First-principles data

Task: estimate the HSE06+D3 result for SiSF8 in R3m, #160.
Answer: cell volume (hexagonal axes) 460.5 Å³ and number of atoms in the cell 30

Task: estimate the r²SCAN result for Na3PO4 in P-43n, #218.
Answer: unit-cell volume 204.5 Å³ and number of formula units Z 2

Q: What does r²SCAN give for the calcium gold zinc silicide Ca2Au3ZnSi4 in P-4m2, #115?
A: The unit cell volume is 185.4 Å³ and the number of formula units Z is 1.

Q: What does r²SCAN give for the scandium zirconium nitride ScZrN in Imma, #74?
A: The unit cell volume is 388.8 Å³ and the number of formula units Z is 8.

Task: estimate the GGA-PBEsol result for the tungsten molybdenum carbide WMoC in Pnc2, #30.
Answer: volume of the unit cell 147.3 Å³ and number of atoms in the cell 12

Q: What does EAM (force field) give for the Co-Pt compound Co5Pt2 in C2/m, #12?
A: The unit cell volume (Z = 2) is 168.0 Å³.

Q: What does r2SCANh give for Cs2(PF6)I in P312, #149?
A: The cell volume is 326.5 Å³, the number of formula units Z is 1 and the volume per atom is 32.65 Å³.

Task: estimate the optB88-vdW result for InBAsSb in P4/mmm.
Answer: conventional cell volume (Z = 1) 86.93 Å³

Task: estimate the r²SCAN result for the magnesium iron boride Mg3Fe20B6 in Fm-3m, #225.
Answer: volume of the unit cell (Z = 4) 1255 Å³ and volume per atom 10.82 Å³

Q: What does r²SCAN give for the europium scandium niobium boride EuScNbB6 in P6mm, #183?
A: The volume of the unit cell (Z = 1) is 95.13 Å³.

Q: What does r2SCAN+rVV10 give for KSbP2S6 in P2_1, #4?
A: The conventional cell volume (Z = 2) is 488.2 Å³.

Task: estimate the r²SCAN result for the aluminum molybdenum nitride AlMo3N5 in C222_1, #20.
Answer: conventional cell volume 725.0 Å³ and number of atoms in the cell 72

Task: estimate the GGA-PBEsol result for Cd3Zn2SeTe2S2 in Pm.
Answer: unit-cell volume 532.6 Å³ and number of atoms in the cell 20

Q: What does DFT-LDA give for the Ta-Cu-Ga compound TaCu2Ga in Fm-3m, #225?
A: The unit cell volume is 213.1 Å³, the number of atoms in the cell is 16 and the volume per atom is 13.32 Å³.

Task: estimate the GGA-PBEsol result for the zirconium titanium carbide Zr4TiC5 in I4/mmm, #139.
Answer: volume of the unit cell 244.4 Å³ and number of formula units Z 2

Q: What does r²SCAN give for the Sc-Ru-Sn compound ScRuSn2 in I4/mmm, #139?
A: The cell volume (Z = 4) is 327.7 Å³.